DFT results

Crystal; Space group; Functional; Remark; Result
rhombohedral perovskite LaNiO3; -; r²SCAN; -; "volume of the unit cell (hexagonal axes) 337.8 Å³; number of formula units Z 6"
BaPdAuGaSn; P4/nmm; r²SCAN; -; "cell volume 235.8 Å³; number of atoms in the cell 10; volume per atom 23.58 Å³"
In3NPAs; P3m1, #156; PBEsol; -; "unit cell volume 136.5 Å³; number of formula units Z 1"
SrAgI2Br; C2, #5; r²SCAN; -; "unit cell volume 731.4 Å³; number of formula units Z 4; volume per atom 36.57 Å³"
Ga3AgSn; R3m; PET-OMat-S (machine-learned potential); doubtful: it relaxed to a cell whose proportions differ from the given one's by over 8%; "volume of the unit cell (hexagonal axes) 310.3 Å³; number of formula units Z 3"
TiNbCo2Al10; I4/mmm; PBEsol; -; volume of the unit cell (Z = 2) 421.3 Å³
HgCdSSe; Pmm2; PBEsol; -; unit-cell volume (4 atoms) 106.8 Å³
Y3Pt3Sn; Cmcm, #63; MACE-MPA-0 (machine-learned potential); -; unit cell volume (28 atoms) 642.4 Å³
C4H6O2; Fdd2, #43; rVV10; -; "cell volume V 866.7 Å³; number of formula units Z 8"
ScRuGe; P-62m, #189; r²SCAN; -; "unit-cell volume 145.0 Å³; number of atoms in the cell 9; volume per atom 16.11 Å³"
WNi2Cu; P4/mmm, #123; LDA; -; cell volume V (Z = 1) 46.31 Å³
ordered Hf0.5Zr0.5Ge; P4/mmm, #123; PBEsol; -; volume of the unit cell (4 atoms) 78.26 Å³
Ta5CN4; R-3m, #166; MACE-MPA-0 (machine-learned potential); -; "unit cell volume (hexagonal axes) 331.4 Å³; number of formula units Z 3"
La3Cu2In3; Cmcm; r2SCAN+rVV10; -; "volume of the unit cell (32 atoms) 821.4 Å³; volume per atom 25.67 Å³"
Mo3Ru5; P-6m2, #187; r²SCAN; -; unit-cell volume (8 atoms) 114.1 Å³
ScGa2Cl4F; P4/mmm; r2SCAN+rVV10; -; conventional cell volume (Z = 1) 197.7 Å³
Zn4Te3Se; R3m, #160; r²SCAN; -; "volume of the unit cell (hexagonal axes) 650.2 Å³; number of formula units Z 3"
CsBa2Cl5; I4/mcm, #140; r2SCAN+rVV10; -; "unit cell volume (32 atoms) 1032 Å³; volume per atom 32.24 Å³"
Fe5AlSi4; P4/mmm, #123; PBEsol; -; unit cell volume (10 atoms) 104.2 Å³
Nb2Te3; C2/m, #12; r2SCAN+rVV10; -; "cell volume 495.6 Å³; number of formula units Z 4; volume per atom 24.78 Å³"
L12 CoNi3; -; PET-OMat-S (machine-learned potential); -; "cell volume 43.15 Å³; number of formula units Z 1; volume per atom 10.79 Å³"
BaNi2Al5; Immm, #71; r²SCAN; -; conventional cell volume (16 atoms) 293.0 Å³
Ba3PaPu2O9; C2/m, #12; r2SCAN+U; -; "cell volume 521.1 Å³; number of formula units Z 2"
Ra3ClF5; R3m, #160; r²SCAN; -; "volume of the conventional unit cell (hexagonal axes) 617.5 Å³; number of formula units Z 3; volume per atom 22.87 Å³"
Cs2Na2TiTe4; C222, #21; r2SCAN+D3(BJ)-ATM; -; unit cell volume (18 atoms) 751.2 Å³
Pb2ZrSnO6; Pmm2, #25; PBEsol; -; "unit-cell volume 141.2 Å³; number of atoms in the cell 10"
VOCl; Pmmn, #59; PBE+D3(BJ); -; conventional cell volume (6 atoms) 96.75 Å³
TlCaVO5; C2/c; r²SCAN; -; "unit cell volume 445.1 Å³; number of atoms in the cell 32"
Ti3MoCo2Si2Ge; Ima2; r²SCAN; -; "unit-cell volume (36 atoms) 493.2 Å³; volume per atom 13.70 Å³"
Sn13C; I-4m2, #119; r²SCAN; -; "unit cell volume 901.4 Å³; number of atoms in the cell 28"
SrCa2LaIr; Cmcm, #63; r²SCAN; -; "unit-cell volume 791.0 Å³; number of formula units Z 4"
Ga; R-3m, #166; PET-MAD-S 1.6 (machine-learned potential); -; unit cell volume (hexagonal axes, 36 atoms) 772.6 Å³